Formula; Symmetry; Theory; Lattice thermal conductivity estimated with the Slack equation at 300 K [W/m-K]
Cs6ZnTl6Ge6; R-3; Slack's formula on r²SCAN's elastic constants; 0.1
wurtzite magnesium selenide; P63mc; Slack's formula on r²SCAN+rVV10's elastic constants; 2.2